At the HSE06 level, Ta2CoCu (I4/mmm) shows a volume of the unit cell of 231.5 Å³ and a number of formula units Z of 4. At the LAK level, wurtzite boron phosphide shows a volume of the conventional unit cell (4 atoms) of 47.23 Å³. At the r²SCAN level, Sr4Au3Al (Pmm2, orthorhombic) shows a conventional cell volume of 243.5 Å³ and a number of atoms in the cell of 8. At the GGA-PBEsol level, TaTiC2 (P4/mmm, tetragonal) shows a conventional cell volume (Z = 1) of 41.83 Å³. At the r²SCAN level, Hf2CoPd (Amm2, orthorhombic) shows a conventional cell volume (Z = 2) of 135.7 Å³. According to HSE06, Ba3ScTi2O9 (P-3m1, trigonal) (remark: doubtful: the cell isn't fully relaxed) has a volume of the unit cell of 199.6 Å³, a number of formula units Z of 1 and a volume per atom of 13.30 Å³. According to GGA-PBEsol, NbNF (Pmn21, orthorhombic) has a unit-cell volume (6 atoms) of 75.37 Å³. At the vdW-DF3-opt1 level, YHfSb (P4/nmm, tetragonal) shows a volume of the conventional unit cell of 146.3 Å³ and a number of atoms in the cell of 6. According to HSE06, ZnSb2O6 (C2/m) has a volume of the conventional unit cell (Z = 2) of 221.3 Å³. At the r²SCAN level, Pd4AgZnI (P4/mmm) shows a unit cell volume (7 atoms) of 126.0 Å³. According to AM05, Cu3SbSe3 (Pnma, orthorhombic) has a conventional cell volume (Z = 4) of 563.6 Å³ and a volume per atom of 20.13 Å³. At the PBEsol0+SOC level, In4GaP5 (I-4) shows a volume of the conventional unit cell (20 atoms) of 476.5 Å³.